{"formula": "Cu2ZrSe2S", "sg": "C2/m, no. 12", "xc": "r²SCAN", "r2SCAN-BTE κl ∥ a at 300 K [W/(m·K)]": 1.58, "κ_lat,b (300 K, BTE, r2SCAN) [W/(m·K)]": 2.12, "c-axis lattice thermal conductivity at 300 K from the Boltzmann transport equation with r2SCAN [W/(m·K)]": 1.15, "phonon MFP at 50% of cumulative κL at 300 K from the Boltzmann transport equation with r2SCAN [nm]": 35.3, "isotopically pure average lattice thermal conductivity at 300 K (r2SCAN, BTE) [W/(m·K)]": 1.65, "4-phonon to total scattering rate ratio for heat-carrying modes (phonon BTE, r2SCAN, 300 K) [%]": 13.7}
{"formula": "SrZrP2", "sg": "R-3m, no. 166", "xc": "r²SCAN", "remark": "without scattering by electrons; metallic, and in good metals electrons carry most of the heat; the lattice part leaves out scattering by electrons, so may be too high", "r2SCAN-BTE κl ∥ a at 300 K [W/(m·K)]": 9.28, "κ_lat,b (300 K, BTE, r2SCAN) [W/(m·K)]": 9.28, "c-axis lattice thermal conductivity at 300 K from the Boltzmann transport equation with r2SCAN [W/(m·K)]": 9.08, "isotopically pure average lattice thermal conductivity at 300 K (r2SCAN, BTE) [W/(m·K)]": 9.43, "largest eigenvalue of κ_lat (r2SCAN, phonon BTE, T = 300 K) [W/(m·K)]": 9.28}
{"formula": "InGeO3", "sg": "P-31m, no. 162", "xc": "r²SCAN", "r2SCAN-BTE κl ∥ a at 300 K [W/(m·K)]": 23.51, "κ_lat,b (300 K, BTE, r2SCAN) [W/(m·K)]": 23.51, "c-axis lattice thermal conductivity at 300 K from the Boltzmann transport equation with r2SCAN [W/(m·K)]": 12.70, "phonon MFP at 50% of cumulative κL at 300 K from the Boltzmann transport equation with r2SCAN [nm]": 227.4, "isotopically pure average lattice thermal conductivity at 300 K (r2SCAN, BTE) [W/(m·K)]": 20.09, "4-phonon to total scattering rate ratio for heat-carrying modes (phonon BTE, r2SCAN, 300 K) [%]": 3.6}
{"formula": "MgZn4S5", "sg": "P3m1, no. 156", "xc": "r²SCAN", "r2SCAN-BTE κl ∥ a at 300 K [W/(m·K)]": 22.89, "κ_lat,b (300 K, BTE, r2SCAN) [W/(m·K)]": 22.89, "c-axis lattice thermal conductivity at 300 K from the Boltzmann transport equation with r2SCAN [W/(m·K)]": 13.04, "phonon MFP at 50% of cumulative κL at 300 K from the Boltzmann transport equation with r2SCAN [nm]": 246.3, "isotopically pure average lattice thermal conductivity at 300 K (r2SCAN, BTE) [W/(m·K)]": 20.58, "4-phonon to total scattering rate ratio for heat-carrying modes (phonon BTE, r2SCAN, 300 K) [%]": 12.0}
{"formula": "Al2BiAs", "sg": "I-42d, no. 122", "xc": "r2SCAN+rVV10", "r2SCAN-BTE κl ∥ a at 300 K [W/(m·K)]": 20.30, "κ_lat,b (300 K, BTE, r2SCAN) [W/(m·K)]": 20.30, "c-axis lattice thermal conductivity at 300 K from the Boltzmann transport equation with r2SCAN [W/(m·K)]": 17.19, "phonon MFP at 50% of cumulative κL at 300 K from the Boltzmann transport equation with r2SCAN [nm]": 351.7, "isotopically pure average lattice thermal conductivity at 300 K (r2SCAN, BTE) [W/(m·K)]": 19.26, "4-phonon to total scattering rate ratio for heat-carrying modes (phonon BTE, r2SCAN, 300 K) [%]": 10.7}
{"formula": "SrIr2P2", "sg": "P3221", "xc": "r²SCAN", "r2SCAN-BTE κl ∥ a at 300 K [W/(m·K)]": 5.40, "κ_lat,b (300 K, BTE, r2SCAN) [W/(m·K)]": 5.40, "c-axis lattice thermal conductivity at 300 K from the Boltzmann transport equation with r2SCAN [W/(m·K)]": 9.43, "phonon MFP at 50% of cumulative κL at 300 K from the Boltzmann transport equation with r2SCAN [nm]": 61.7, "isotopically pure average lattice thermal conductivity at 300 K (r2SCAN, BTE) [W/(m·K)]": 6.79, "4-phonon to total scattering rate ratio for heat-carrying modes (phonon BTE, r2SCAN, 300 K) [%]": 3.0}
{"formula": "Zn3BeO4", "sg": "I-42m", "xc": "r²SCAN", "r2SCAN-BTE κl ∥ a at 300 K [W/(m·K)]": 23.68, "κ_lat,b (300 K, BTE, r2SCAN) [W/(m·K)]": 23.68, "c-axis lattice thermal conductivity at 300 K from the Boltzmann transport equation with r2SCAN [W/(m·K)]": 21.62, "phonon MFP at 50% of cumulative κL at 300 K from the Boltzmann transport equation with r2SCAN [nm]": 117.1, "isotopically pure average lattice thermal conductivity at 300 K (r2SCAN, BTE) [W/(m·K)]": 24.75, "4-phonon to total scattering rate ratio for heat-carrying modes (phonon BTE, r2SCAN, 300 K) [%]": 6.6}